DFT results

With r2SCAN+rVV10, we obtain for trigonal silicon nitride (10-10) with an AlInN₂(100) [wurtzite (11-20)] overlayer a work of separation of 3.30 J/m², a shortest distance across of 1.65 Å and an interface dipole of -0.48 eV. Calculations on aluminum arsenide (110) with a cadmium tin phosphide (110) overlayer with r2SCAN+rVV10 yield a work of separation of 1.82 J/m², a shortest distance across of 2.33 Å and an interface dipole of 0.02 eV.